Formula, Symmetry, Method, net magnetisation per formula unit [μ_B]
Fe3Ni13, Im-3m, DFT (r2SCAN), 18.49
GaMoO3, R-3, hybrid DFT (HSE06), 0.00
BiGa2O5, P21/c, r2SCAN+rVV10, 0.00
As2BaCuFe, P21/c, DFT (r2SCAN), 0.00